{"compound": "TmBO3", "space_group": "#40", "method": "r²SCAN+rVV10", "unit cell volume (20 atoms) [Å³]": 223.8}
{"compound": "WSi3O8", "space_group": "#71", "method": "DFT-HSE06", "unit cell volume (24 atoms) [Å³]": 207.3}
{"compound": "YScN2", "space_group": "#12", "method": "PET-MAD-S 1.6+D3(BJ) (machine-learned potential)", "unit cell volume (16 atoms) [Å³]": 206.5}
{"compound": "Mg2MoN3", "space_group": "#15", "method": "AM05", "unit cell volume [Å³]": 285.1, "number of formula units Z": 4}
{"compound": "Y6Rh2C", "space_group": "#14", "method": "DFT-r2SCAN", "unit cell volume [Å³]": 437.6, "number of atoms in the cell": 18}
{"compound": "SrHF", "space_group": "#216", "method": "DFT-PBE", "unit cell volume (12 atoms) [Å³]": 200.5, "volume per atom [Å³]": 16.71}
{"compound": "Y6Pd2C", "space_group": "#12", "method": "DFT-HSE06", "unit cell volume (18 atoms) [Å³]": 447.8, "volume per atom [Å³]": 24.88}
{"compound": "MgH2", "space_group": "#62", "method": "DFT-PBE", "unit cell volume [Å³]": 99.72, "number of atoms in the cell": 12}
{"compound": "Sn2CSi5", "space_group": "#35", "method": "MACE-MPA-0 (machine-learned potential)", "unit cell volume (Z = 2) [Å³]": 331.9}
{"compound": "CH3SiNO", "space_group": "#62", "method": "rVV10", "unit cell volume [Å³]": 341.0, "number of atoms in the cell": 28}
{"compound": "BiAuPdSn", "space_group": "#156", "method": "PET-MAD-S 1.6 (machine-learned potential)", "unit cell volume [Å³]": 91.97, "number of atoms in the cell": 4, "volume per atom [Å³]": 22.99}
{"compound": "Sn5C2Ge3", "space_group": "#160", "method": "DFT-r2SCAN", "unit cell volume (hexagonal axes) [Å³]": 704.6, "number of atoms in the cell": 30, "volume per atom [Å³]": 23.49}
{"compound": "TiMo3", "space_group": "#71", "method": "DFT-r2SCAN", "unit cell volume [Å³]": 124.9, "number of atoms in the cell": 8}
{"compound": "Hf4CN2", "space_group": "I4/mmm", "method": "DFT-r2SCAN", "unit cell volume (14 atoms) [Å³]": 189.8}
{"compound": "Li2Cu3Ni3", "space_group": "#69", "method": "PET-OMat-S (machine-learned potential)", "unit cell volume [Å³]": 359.3, "number of atoms in the cell": 32}
{"compound": "PbZrS3", "space_group": "#62", "method": "DFT-r2SCAN", "unit cell volume (Z = 4) [Å³]": 492.6, "volume per atom [Å³]": 24.63}